* Ni2AgZn intermetallic (Fm-3m, cubic), P = 16 GPa: DFT (PBEsol) lowest zone-centre optic mode frequency (negative when imaginary) 206.3 cm^-1
* CaCr4(PO4)4 (P1, triclinic): r²SCAN+U electron mass parallel to the a-axis 1.6 m₀
* Fe3Pt (Pm-3n): r2SCAN meta-GGA ρ 11.42 g/cc, formation energy ΔEcp relative to the most competing phases -2 meV atom⁻¹, cohesive energy per atom 5.13 eV per atom, total DOS at the Fermi energy 0.51 per eV per atom
* Ni2GeO4 (Fd-3m, cubic): mBEEF magnetic moment 0.6 μ_B/atom
* Hf2FeIn (P4/mmm): r2SCAN meta-GGA (remark: doubtful: it relaxed to a cell whose proportions differ from the given one's by over 8%) lowest zone-centre optic mode frequency (negative when imaginary) 77.22 cm^-1, reflectance at 589 nm 51.47 %, index of refraction at 589 nm 4.100, extinction coefficient k at 589 nm 2.790, index of refraction at 193 nm 1.334, extinction coefficient k at 193 nm 2.133
* C14H18CuMo4N10O13 (P-1, triclinic): r²SCAN+rVV10 E_above_hull 195 meV atom⁻¹, cohesive energy per atom 4.99 eV per atom, ρ 2.70 g/cc
* strontium ruthenium oxide (SrRu2O6) (P-31m, trigonal), (10-11) face, top layer 2 O, then Ru, from the bulk band edges: r2SCAN meta-GGA surface EA 5.0 eV
* CaSO4 (P6222), at 600 K: r2SCAN meta-GGA third-order force as a percentage of the second-order force for classical thermal displacements 18
* hafnium titanium selenide (HfTi2Se6) (P-31m, trigonal), 33% unlike-species pairs, P-31m ordering: rev-vdW-DF2 ΔHf -1.2 eV per atom
* magnesium iron titanium oxide (MgFeTiO4) (P41, tetragonal): r²SCAN+U ⟨V_Bader⟩(Mg) 5.3 Å³, ⟨V_Bader⟩(Fe) 9.3 Å³, ⟨V_Bader⟩(Ti) 6.8 Å³, ⟨V_Bader⟩(O) 14.0 Å³
* C6H20CuN10 (P-1, triclinic): r²SCAN+rVV10 m(Cu) 0.62 μ_B
* CaNi4Zn intermetallic (P-6m2, hexagonal): r2SCAN meta-GGA Ca 3d partial density of states at the Fermi level per eV per Ca atom 0.12, Ni 3d partial density of states at the Fermi level per eV per Ni atom 1.21, Zn 3d partial density of states at the Fermi level per eV per Zn atom 0.020
* MnCo2GaC (P4/mmm): r2SCAN meta-GGA CIELAB lightness L* 74, colour parameter a* -2, b* (CIELAB color) 5, C*ab 6
* ZrCuGa intermetallic (F-43m, cubic): r²SCANh ΔHf -0.5 eV per atom
* BaSr7MnTi7O24 (R3m, rhombohedral): r²SCAN+U electron mass m* in the basal (ab) plane 1.7 m₀, me*[001] 1.7 m₀
* potassium magnesium uranium oxide (K4MgU3O12) (Im-3m, cubic): HSE06 hybrid DFT computed band-gap energy 4.1 eV